DFT results

[DFT-r2SCAN] Sc4Ru2PdSn (R-3m, rhombohedral): electrons per atom (filled shells, Sc 3d) = 1.8, band centre from the Fermi level (filled shells, Sc 3d) = -2.28 eV, electrons per atom (filled shells, Ru 4d) = 7.5, band centre from the Fermi level (filled shells, Ru 4d) = -2.09 eV, electrons per atom (filled shells, Pd 4d) = 9.2, band centre from the Fermi level (filled shells, Pd 4d) = -3.94 eV